Simulation summary

FeNd₃O₆ (space group Cmc2₁, #36) | r2SCAN+U | Curie temperature without 4f moments 12 K | mean field temperature without 4f moments 18 K | Curie Weiss temperature without 4f moments 18 K | magnon bandwidth 3.3 meV | spin wave stiffness 7.3 meV Å² | exchange stiffness 0.10 pJ/m